KTl₂In₃F₁₂ (R-3m, no. 166) | r2SCAN meta-GGA | electron mass (in the ab plane): 0.76 m_e | electron mass (along c): 0.63 m_e
Ag₆PtF₁₂ (R-3, no. 148) | r2SCAN meta-GGA | magnetic moment: 0.11 μB/atom
BaAuZn (C2/m, no. 12) | r2SCAN meta-GGA | formation energy: -0.55 eV/atom
Po₂Te₃ (R-3m, no. 166), (11-20) slab | r²SCAN+rVV10 | surface energy: 0.35 J/m2
V₅Ru₄Rh (P4/mmm, no. 123) | r2SCAN meta-GGA | magnetisation: 0.44 T | spin polarisation at Fermi level: 73 %
Tb₄Al₁₃ (Im-3m, no. 229) | r2SCAN meta-GGA | bulk modulus: 77 GPa
Ti₂Nb₃Sn₂ (C2/m, no. 12) | r2SCAN meta-GGA | electrons per atom (filled shells, Sn 5p): 2.9 | band centre from the Fermi level (filled shells, Sn 5p): -3.20 eV
TiMnCo₂Rh₂Al₂ (P-4m2, no. 115) | r2SCAN meta-GGA | magnetisation: 0.56 T | spin polarisation at Fermi level: 88 %
PdF₄ (Fdd2, no. 43) | r2SCAN meta-GGA | vibrational free energy (50 K): 60 meV/atom | vibrational free energy (100 K): 57 meV/atom | vibrational free energy (200 K): 46 meV/atom | vibrational free energy (298 K): 27 meV/atom | vibrational free energy (600 K): -70 meV/atom | vibrational free energy (1000 K): -254 meV/atom
PdRu₂O₄ (Pm, no. 6) | r2SCAN meta-GGA | volume: 11.2 Å³/atom
CaHf(SO₄)₃ (R3c, no. 161) | r2SCAN meta-GGA | elastic constant (C11): 101 GPa | elastic constant (C12): 48.8 GPa | elastic constant (C13): 74.3 GPa | elastic constant (C33): 86.8 GPa | elastic constant (C44): 49.4 GPa | elastic constant (C14): -19.1 GPa
MoO3 (Pna21), (110) surface, ending in 2 O over Mo2O3, from the bulk band edges | r2SCAN meta-GGA | surface ionization energy: 8.10 eV [experimental value: MoO3 (Pnma): surface ionisation energy 9.5 eV]